DFT results

With HSE06, we obtain for Na2PbCeSe4 in P2/m a theoretical smallest direct band-gap energy E_g,dir of 1.16 eV, a bandgap calculated with spin–orbit coupling (SOC) of 0.95 eV and a theoretical min. direct gap (incl. SOC) of 1.04 eV. Calculations on Ni2SnS3 in P-3m1 with HSE06 yield a theoretical smallest direct band-gap energy E_g,dir of 0.62 eV. Calculations on Ba2AgF8 in Immm with HSE06 yield a theoretical smallest direct band-gap energy E_g,dir of 3.14 eV. With r²SCAN, we obtain for La3BiO6 in R-3 a theoretical smallest direct band-gap energy E_g,dir of 3.21 eV and a bandgap calculated with spin–orbit coupling (SOC) of 2.80 eV. With r²SCAN, we obtain for BaCaGe in Pnma a theoretical smallest direct band-gap energy E_g,dir of 0.47 eV. With HSE06+D3, we obtain for Sb2Se3 in Pnma a theoretical smallest direct band-gap energy E_g,dir of 1.36 eV, a bandgap calculated with spin–orbit coupling (SOC) of 1.23 eV, a crystal density of 6.22 g/cm3 and a formation energy ΔE_cp relative to the most competing phases of -53 meV/atom. Experiment gives it a smallest direct gap of 1.17 eV (orthorhombic, 298 K), a band gap of 1.2 eV (orthorhombic, 0 K, approximate) and a density of 5.8 g/cm³ (orthorhombic). Calculations on EuCrPoO6 in P-31c with HSE06 yield a theoretical smallest direct band-gap energy E_g,dir of 1.76 eV. Calculations on Sr2Ag3US6 in C2/m with HSE06 yield a theoretical smallest direct band-gap energy E_g,dir of 1.97 eV. With HSE06, we obtain for Se2O5 in P21/c a theoretical smallest direct band-gap energy E_g,dir of 4.68 eV and a bandgap calculated with spin–orbit coupling (SOC) of 4.67 eV. Calculations on Tl2PdSe2 in Cmc21 with HSE06 yield a theoretical smallest direct band-gap energy E_g,dir of 1.06 eV. With HSE06, we obtain for zinc-blende CdS in F-43m a theoretical smallest direct band-gap energy E_g,dir of 2.11 eV. When it is measured, the band gap is 2.42 eV (sphalerite, 298 K). Calculations on C24H22CuN4O4 in P-1 with HSE06 yield a theoretical smallest direct band-gap energy E_g,dir of 3.14 eV. Calculations on PbHgTc2O8 in R-3m with HSE06 yield a theoretical smallest direct band-gap energy E_g,dir of 1.35 eV, a bandgap calculated with spin–orbit coupling (SOC) of 1.12 eV and a theoretical min. direct gap (incl. SOC) of 1.12 eV. Calculations on TlAmBr3 in Cmcm with HSE06 yield a theoretical smallest direct band-gap energy E_g,dir of 1.66 eV. With HSE06, we obtain for CaSiF6 in P-1 a theoretical smallest direct band-gap energy E_g,dir of 9.92 eV. With r²SCAN, we obtain for rutile GeO2 in P42/mnm a theoretical smallest direct band-gap energy E_g,dir of 2.51 eV. When it is measured, the band gap is 4.68 eV (rutile). Calculations on Ba2CeZnS5 in Cmc21 with r2SCAN+rVV10 yield a theoretical smallest direct band-gap energy E_g,dir of 0.95 eV. Calculations on Cd2OSe in I-42d with HSE06 yield a theoretical smallest direct band-gap energy E_g,dir of 0.84 eV. Calculations on C12H10O2S2 in P21/c with HSE06 yield a theoretical smallest direct band-gap energy E_g,dir of 2.67 eV and a bandgap calculated with spin–orbit coupling (SOC) of 2.66 eV. Calculations on Li4Zn(PO4)2 in P21/c with HSE06 yield a theoretical smallest direct band-gap energy E_g,dir of 6.83 eV and a bandgap calculated with spin–orbit coupling (SOC) of 6.83 eV. Calculations on Rb2CuCr4O14·2H2O in P-1 with HSE06 yield a theoretical smallest direct band-gap energy E_g,dir of 3.88 eV. Calculations on BaBi2Nb2O9 in Cmc21 with HSEsol yield a theoretical smallest direct band-gap energy E_g,dir of 3.57 eV, a bandgap calculated with spin–orbit coupling (SOC) of 3.51 eV, a crystal density of 7.57 g/cm3 and a formation energy ΔE_cp relative to the most competing phases of -2 meV/atom. In the lab, BaBi2Nb2O9 (tetragonal, I4/mmm) shows a band gap of 3.3 eV. Calculations on RbLiAc2O4 in Cmcm with HSE06 yield a theoretical smallest direct band-gap energy E_g,dir of 4.48 eV, a bandgap calculated with spin–orbit coupling (SOC) of 4.09 eV and a theoretical min. direct gap (incl. SOC) of 4.38 eV. Calculations on SrPdF4 in I4/mcm with r²SCAN yield a theoretical smallest direct band-gap energy E_g,dir of 1.68 eV. With HSE06, we obtain for Tl2MnUSe4 in P2/m a theoretical smallest direct band-gap energy E_g,dir of 1.11 eV. Calculations on Li2AgVCl6 in R3 with HSE06 yield a theoretical smallest direct band-gap energy E_g,dir of 2.64 eV. Calculations on C8H2CdCl2O4 in P21/c with HSE06 yield a theoretical smallest direct band-gap energy E_g,dir of 3.89 eV and a bandgap calculated with spin–orbit coupling (SOC) of 3.85 eV. Calculations on HgGa2Te2S2 in C2 with HSE06 yield a theoretical smallest direct band-gap energy E_g,dir of 1.60 eV, a bandgap calculated with spin–orbit coupling (SOC) of 1.45 eV and a theoretical min. direct gap (incl. SOC) of 1.49 eV. Calculations on SrMn(PO4)2 in P-3 with HSE06 yield a theoretical smallest direct band-gap energy E_g,dir of 3.56 eV. Calculations on La2Sn2O7 in Fd-3m with HSE06 yield a theoretical smallest direct band-gap energy E_g,dir of 4.40 eV and a bandgap calculated with spin–orbit coupling (SOC) of 4.38 eV. In the lab, it shows a band gap of 4.5 eV (pyrochlore) and an optical gap of 3.93 eV (cubic, hydrothermal powder, 13 nm crystallites, from absorption edge, UV-vis diffuse reflectance). With G₀W₀@HSE06, we obtain for KNb3O8 in Cmcm (at the r²SCAN equilibrium geometry) a theoretical smallest direct band-gap energy E_g,dir of 5.23 eV. With r2SCAN0, we obtain for orthorhombic YFeO3 in Pnma (on the r2SCAN+U structure) a theoretical smallest direct band-gap energy E_g,dir of 5.13 eV. In experiments on YFeO3 (Pnma), the band gap is 2.6 eV.